{"formula": "Cu4P2BrCl", "sg": "I-4", "xc": "DFT (PBEsol)", "unit-cell volume [Å³]": 299.4, "number of formula units Z": 2, "volume per atom [Å³]": 18.71}
{"formula": "K4CaAl2H12", "sg": "R-3m", "xc": "r2SCAN meta-GGA", "unit-cell volume (hexagonal axes, Z = 3) [Å³]": 771.8}
{"formula": "β-stannous sulfide", "xc": "MACE-MPA-0 (machine-learned potential)", "unit-cell volume (Z = 4) [Å³]": 204.7, "volume per atom [Å³]": 25.58}
{"formula": "RuRh4Ga5", "sg": "P4/mmm", "xc": "r2SCAN meta-GGA", "unit-cell volume [Å³]": 135.1, "number of formula units Z": 1}
{"formula": "CaSnSe2", "sg": "P4/mmm", "xc": "r2SCAN meta-GGA", "unit-cell volume [Å³]": 107.1, "number of formula units Z": 1}
{"formula": "CuLaSi", "sg": "P63/mmc", "xc": "DFT (PBEsol)", "unit-cell volume [Å³]": 124.3, "number of formula units Z": 2, "volume per atom [Å³]": 20.71}
{"formula": "ordered In0.75Ga0.25As0.5Sb0.5", "sg": "Pmm2", "xc": "r2SCAN meta-GGA", "unit-cell volume (8 atoms) [Å³]": 241.7}
{"formula": "In2GaB2As5", "sg": "Cm", "xc": "N12", "unit-cell volume [Å³]": 405.8, "number of formula units Z": 2}
{"formula": "1T-stannic selenide", "sg": "P-3m1", "xc": "DFT-LDA", "remark": "doubtful: it relaxed to a cell whose proportions differ from the given one's by over 8%", "unit-cell volume (3 atoms) [Å³]": 73.27}
{"formula": "SbOI", "sg": "C2/m", "xc": "r2SCAN+rVV10", "unit-cell volume (12 atoms) [Å³]": 296.2}
{"formula": "PtWS4", "sg": "P2/m", "xc": "r2SCAN+rVV10", "unit-cell volume (6 atoms) [Å³]": 114.9, "volume per atom [Å³]": 19.15}
{"formula": "Tl3Ag3Te5Se", "sg": "Cm", "xc": "r2SCAN meta-GGA", "unit-cell volume (Z = 2) [Å³]": 661.9}
{"formula": "ZnWTi2", "sg": "Fm-3m", "xc": "r2SCAN meta-GGA", "unit-cell volume (Z = 4) [Å³]": 248.6}
{"formula": "AuRu3Y4", "sg": "P4/mmm", "xc": "r2SCAN meta-GGA", "unit-cell volume (8 atoms) [Å³]": 163.0}
{"formula": "Ga3B2P5", "sg": "Imm2", "xc": "r2SCAN meta-GGA", "unit-cell volume (Z = 2) [Å³]": 328.8, "volume per atom [Å³]": 16.44}
{"formula": "MgCd3S2Se2", "sg": "R3m", "xc": "SevenNet-l3i5 (machine-learned potential)", "unit-cell volume (hexagonal axes, 24 atoms) [Å³]": 653.6, "volume per atom [Å³]": 27.23}
{"formula": "Ru4Ti", "sg": "I4/m", "xc": "PET-MAD-S 1.6 (machine-learned potential)", "unit-cell volume (10 atoms) [Å³]": 139.9}
{"formula": "La2MgSiS6", "sg": "R-3", "xc": "HSE06 hybrid DFT", "unit-cell volume (hexagonal axes, Z = 3) [Å³]": 619.1}
{"formula": "VSi", "sg": "Cmmm", "xc": "DFT (PBE)", "unit-cell volume [Å³]": 52.37, "number of atoms in the cell": 4, "volume per atom [Å³]": 13.09}
{"formula": "ordered Hg0.5Zn0.5Se0.5Te0.5", "sg": "P3m1", "xc": "DFT (PBEsol)", "unit-cell volume [Å³]": 113.1, "number of atoms in the cell": 4, "volume per atom [Å³]": 28.28}
{"formula": "ordered Sr0.5Ca1.5Zn", "sg": "P4/mmm", "xc": "PET-OMAD-S (machine-learned potential)", "unit-cell volume [Å³]": 182.9, "number of atoms in the cell": 6}
{"formula": "Fe2Mg2Se5", "sg": "Pca21", "xc": "r2SCAN+rVV10", "unit-cell volume (72 atoms) [Å³]": 1382}
{"formula": "Mo3NbS6Se2", "sg": "P3m1", "xc": "GFN1-xTB (tight binding)", "unit-cell volume [Å³]": 213.1, "number of formula units Z": 1}
{"formula": "Pd2NiCo", "sg": "P4/mmm", "xc": "r2SCAN meta-GGA", "unit-cell volume (4 atoms) [Å³]": 51.92, "volume per atom [Å³]": 12.98}
{"formula": "Sn2Co3Zr2", "sg": "R3m", "xc": "r2SCAN meta-GGA", "unit-cell volume (hexagonal axes, 21 atoms) [Å³]": 355.1, "volume per atom [Å³]": 16.91}
{"formula": "scheelite-type zirconium orthogermanate", "xc": "DFT (PBE)", "unit-cell volume [Å³]": 258.8, "number of atoms in the cell": 24}
{"formula": "SnGa2ZnP4", "sg": "I-4", "xc": "r2SCAN meta-GGA", "unit-cell volume [Å³]": 342.1, "number of atoms in the cell": 16}
{"formula": "potassium hexabromopalladate", "sg": "R-3", "xc": "rev-vdW-DF2", "unit-cell volume (hexagonal axes, 27 atoms) [Å³]": 798.9}
{"formula": "Al3Rh2Mn", "sg": "P4/mmm", "xc": "DFT (PBEsol)", "unit-cell volume (6 atoms) [Å³]": 77.20}
{"formula": "Cu2MgF6", "sg": "P-31m", "xc": "DFT-LDA", "unit-cell volume [Å³]": 94.11, "number of atoms in the cell": 9}
{"formula": "CaCuN", "sg": "P63/mmc", "xc": "DFT (PBEsol)", "unit-cell volume [Å³]": 78.08, "number of formula units Z": 2}
{"formula": "TiUPa", "sg": "P6/mmm", "xc": "r2SCAN meta-GGA", "unit-cell volume [Å³]": 118.6, "number of atoms in the cell": 6}